Within r²SCAN, ZnMg2F6 (#164) is found to have a rate of change of the band gap with pressure of 40.0 meV/GPa, a calculated ∂Eg/∂(ln V) of -2.93 eV, a calculated aV (lowest direct gap) of -2.98 eV and a bulk modulus (K) of 73.4 GPa.
Pd9Zr2Te (#123) was studied in r²SCAN, where its ħω_p equals 3.18 eV, its Fermi velocity vF (rms) equals 3.47 ×10⁵ m/s, its resistivity–mean free path product (ρλ) equals 20.8 ×10⁻¹⁶ Ω m², its ħω_p,min equals 2.00 eV, its maximum plasma frequency equals 3.62 eV and its resistivity scaling figure of merit ρλ for the best axis equals 16.3 ×10⁻¹⁶ Ω m².
NiCN2 (#166) ((0001) biaxial strain, ε = -4.5%) was studied in GW (G₀W₀@r²SCAN), where its calculated energy gap equals 2.51 eV.
Within r²SCAN, V3AgO8 (#164) is found to have a principal EFG component Vzz at the Ag site of -5.25 ×10²¹ V/m² and an EFG asymmetry (Ag) of 0.00.
Within r²SCAN, Na7O2I2Cl (#139) is found to have a nearest-neighbour bond length d(Na–O) of 2.23 Å, a nearest-neighbour bond length d(Na–Cl) of 3.16 Å and a nearest-neighbour bond length d(Na–I) of 3.23 Å.
Within HSE, a silicon divacancy (v_Si–v_Si) in 4H-SiC (#186) (remark: v_Si–v_Si(-1) can rearrange into a lower defect; v_Si–v_Si(-2) can rearrange into a lower defect; the host may rearrange around v_Si–v_Si(-1)) is found to have an E(-/2-) - E_VBM of 2.11 eV and an E_CBM - E(-/2-) of 1.03 eV.
AgIrS2 (R-3m) (on the lattice of NaIrS2) was studied in GGA-PBEsol, where its calculated energy gap equals 0.20 eV.
Within r²SCAN, RuCuKF6 (#5) is found to have a spontaneous magnetization of 0.16 T.
Within r²SCAN+rVV10, CaLiK3Cl6 (#167) is found to have a net spin moment of 0.00 μB per atom.
Within r²SCAN, SnCaSiO5 (#15) is found to have an electron effective mass of 0.45 m_0.
Within r²SCAN+rVV10, cubic SrF2(110) on polar orthorhombic ZrO2(110) is found to have a work of separation of 1.30 J/m^2, a shortest distance across the interface of 2.09 Å and an interfacial dipole shift of -1.17 eV.
TiMo2 (Fd-3m) was studied in MACE-MPA-0 (machine-learned potential), where its speed of sound (longitudinal, polycrystalline) equals 6.176 km s⁻¹, its S-wave velocity of the polycrystalline material equals 3.012 km s⁻¹ and its Debye temperature derived from elastic moduli equals 394.2 K.
Within r²SCAN+rVV10, Sr4SbNTe (#63) is found to have a compression modulus of 44 GPa.
YPbTlBr6 (#163) was studied in r²SCAN+rVV10, where its energy offset between the first and second valence bands equals 0.15 eV.
hexagonal Dy(10-10) deposited on zircon-type ZrSiO4(100) was studied in r²SCAN+rVV10 with HSE06 band edges (remark: this method failed a lab check: a barrier's change between two metals on one substrate; 4f levels left out), where its n-type SBH equals 0.979 eV and its p-type SBH equals 5.51 eV.
ordered FeCo2Al0.5Ga0.5 (#123) (m/n superlattice, m = 1, n = 1) was studied in SCAN, where its DOS near EF (about ±0.4 eV) equals 0.399 states/eV per atom, its spin polarisation near the Fermi level equals 0.87 % and its largest local magnetic moment (spin contribution) equals 2.906 Bohr magnetons.
HgAgRb2 (#11) was studied in r²SCAN, where its Rb 4p PDOS per atom integrated over occupied states equals 6.0, its DOS-weighted average of E − EF over occupied Rb 4p states equals -13.00 eV, its Ag 4d PDOS per atom integrated over occupied states equals 9.9, its DOS-weighted average of E − EF over occupied Ag 4d states equals -4.55 eV, its Hg 5d PDOS per atom integrated over occupied states equals 10 and its DOS-weighted average of E − EF over occupied Hg 5d states equals -7.71 eV.
Within PET-MAD-S 1.6 (machine-learned potential), ordered TaSe0.75S1.25 (#8) (Cm site ordering, fraction of unlike pairs = 50%) (remark: doubtful: it includes the strain energy of another functional's geometry) is found to have a formation energy per atom of -1.09 eV per atom.
Within r²SCAN, Ni4Y2Ge3P (#99) is found to have a reflectance at a wavelength of 450 nm of 40 %, a reflectance at a wavelength of 550 nm of 41 %, a reflectance at a wavelength of 633 nm of 43 % and a reflectance at a wavelength of 650 nm of 43 %.
MoMgKCl6 (#163) was studied in r²SCAN+U+rVV10, where its mn* parallel to the (001) plane equals 13 m_0.
ullmannite-type NiSbSe was studied in r²SCAN, where its mean net atomic charge of Ni from Bader analysis equals 0.08 e, its mean net atomic charge of Sb from Bader analysis equals 0.52 e and its mean net atomic charge of Se from Bader analysis equals -0.60 e.
Ga4IrRh2 (#65) was studied in r²SCAN, where its Rh 4d PDOS per atom integrated over occupied states equals 8.4, its DOS-weighted average of E − EF over occupied Rh 4d states equals -3.06 eV, its Ir 5d PDOS per atom integrated over occupied states equals 8.2, its DOS-weighted average of E − EF over occupied Ir 5d states equals -2.97 eV, its Ga 4s PDOS per atom integrated over occupied states equals 1.0 and its DOS-weighted average of E − EF over occupied Ga 4s states equals -7.71 eV.
Within r²SCAN, Ga7Sn (I4/mmm) is found to have a formation energy per atom of 0.17 eV per atom.
Electrons trapped by the film itself in amorphous Sc2O3 (mean value for the sites sampled) was studied in HSE (remark: this method failed its lab check; a learned potential made the glass), where its E(0/-) - E_VBM equals 4.99 eV, its E_CBM - E(0/-) equals 0.50 eV, its E(-/2-) - E_VBM equals 5.36 eV, its E_CBM - E(-/2-) equals 0.13 eV, its E(0/2-) - E_VBM equals 5.17 eV and its E_CBM - E(0/2-) equals 0.31 eV.
Pt6PdCaSr2B2 (#166) was studied in r²SCAN, where its EFG asymmetry (B) equals 0.00.
Within r²SCAN, Mg2BaSi (#129) is found to have a Ba 5p PDOS per atom integrated over occupied states of 6.0, a DOS-weighted average of E − EF over occupied Ba 5p states of -14.03 eV, a Si 3p PDOS per atom integrated over occupied states of 4.4 and a DOS-weighted average of E − EF over occupied Si 3p states of -2.04 eV.
Within r²SCAN, Co2PaSiC (#63) is found to have a Co-projected spin moment magnitude from a calculation with spin-orbit coupling of 0.70 Bohr magnetons.
Within r²SCAN+rVV10 shifted to the HSE06 gap, BeLiRbTe2 (#119) is found to have a direct optical absorption onset E_onset at 1 μm⁻¹ of 3.14 eV, a calculated absorption threshold measured from the band-gap energy of 0.26 eV, a direct optical absorption onset E_onset at 10 μm⁻¹ of 3.60 eV, a direct absorption coefficient at 589 nm of 0.00 per μm and an ideal solar conversion efficiency of a 0.5 micron thick PV cell without phonon-assisted absorption of 3.5 %.
Ta2Sn (I4/mmm) was studied in r²SCAN, where its shear modulus equals 92 GPa and its elastic modulus equals 235 GPa.
CrTlCs2Cl6 (#225) was studied in r²SCAN+U+rVV10, where its E_above_hull equals 6 meV per atom, its D_calc equals 4.03 g/cm^3 and its formation enthalpy with spin-orbit coupling equals -1.758 eV per atom.
Co8FeZr3 (#160) was studied in r²SCAN + spin-orbit coupling, where its m_orb(Fe) for M ∥ c equals 0.073 Bohr magnetons and its orbital moment per Fe atom (M ∥ a) equals 0.076 Bohr magnetons.
Within r²SCAN+U, Fe4Ag3CaO12 (#204) is found to have a net spin moment of 0.00 μB per atom.